DFT results

At the DFT (r2SCAN) level, Fe7Al6 (P-1) shows a largest atomic moment of 2.77 μB, a magnetisation of 0.00 T, a size of the spin polarisation at Fermi level of 0.00 % and a lead of parallel spins over the best other order of -4 meV per magnetic atom.